First-principles data

LiLaSn2 (space group #63); DFT-r2SCAN; states at Fermi level with spin-orbit coupling 0.26 per eV per atom
dolomite calcium magnesium dicarbonate (space group #148), Co dopant on a Mg site (Co_{Mg}), growth conditions most conducive to defect formation; r2SCAN with HSE06 band edges; formation energy with Fermi level at valence band top (charge +2) -2.15 eV; formation energy with Fermi level at valence band top (charge +1) -1.85 eV; formation energy with Fermi level at valence band top (charge -1) 5.41 eV
TiNi14Sb (space group #123); r2SCAN with spin–orbit coupling; orbital moments (spins along c, Ti) -0.005 μB; orbital moments (spins along a, Ti) -0.005 μB
Au2SnTe (space group #11); DFT-HSE06; computed band gap with spin-orbit coupling 0.00 eV
orthorhombic CdP2(100) on an anosovite-type Ta3N5(110) substrate; r2SCAN+rVV10 with HSE06 band edges; valence offset (film less substrate) 1.08 eV; conduction offset (film less substrate) 0.96 eV
MgCdCu3Al (space group P63mc); DFT-HSE06; computed band gap 0.0 eV
C5H3CdN5O2 (space group #14); DFT-HSE06; computed least direct gap 3.52 eV; computed band gap with spin-orbit coupling 3.49 eV
ScIn3S6 (space group #146); DFT-r2SCAN (remark: signs depend on the cell's orientation); ions' part of the Pockels coefficient (r11) -0.83 pm/V; ions' part of the Pockels coefficient (r13) 0.55 pm/V; ions' part of the Pockels coefficient (r51) 0.52 pm/V; ions' part of the Pockels coefficient (r33) -0.64 pm/V; ions' part of the Pockels coefficient (r22) 0.42 pm/V; ions' part of the Pockels coefficient (r41) 0.05 pm/V
BAlAs2 (space group #25), +3% equibiaxial strain in (001); DFT-PBEsol; lowest optical phonon at the zone centre (negative if imaginary) 71.16 cm⁻¹
CaZn6 (space group #62); DFT-r2SCAN; mean Bader basin volume (Ca) 13.5 Å³; mean Bader basin volume (Zn) 16.8 Å³
Hf5ZrC2 (space group C2), on the lattice of Hf5ZrO2; BEEF-vdW; density of states within about 0.2 eV of the Fermi level 0.730 states/eV per atom
Zn2Si2BiAs3 (space group C2); DFT-r2SCAN; lattice thermal conductivity in its best direction at 300 K by the Boltzmann equation in r2SCAN 11.39 W/(m K)
Ca2NiSi2 (space group #12); DFT-r2SCAN; elastic constant (C44) 29.5 GPa; elastic constant (C55) 42.8 GPa; elastic constant (C66) 30.2 GPa; elastic constant (C15) -9.3 GPa; elastic constant (C25) 16.2 GPa; elastic constant (C35) -16.4 GPa
ZrZn7 (space group P4/mmm); DFT-r2SCAN; bulk modulus 100 GPa
Ti2O3F2 (space group #15); DFT-r2SCAN; density 3.90 g/cm³; energy above competing phases 8 meV/atom; cohesive energy 6.25 eV/atom
GdMoO4F (space group #14), 600 K; DFT-r2SCAN; lattice thermal conductivity 1.3 W/(m K); isotopically pure lattice thermal conductivity 1.3 W/(m K); lattice thermal conductivity in 100 nm grains 1.2 W/(m K); lattice thermal diffusivity 0.49 mm²/s; isochoric heat capacity 2.64 MJ/(m³ K); heat capacity weighted anharmonic linewidth percent of frequency 7.9